ZrPtSSe3 (space group #8) by PET-OMat-S+D3(BJ) (machine-learned potential) -> unit-cell volume (Z = 2) 267.2 Å³, volume per atom 22.27 Å³
InSbTe3 (space group #8) by vdW-DF-cx -> volume of the unit cell 314.3 Å³, number of formula units Z 2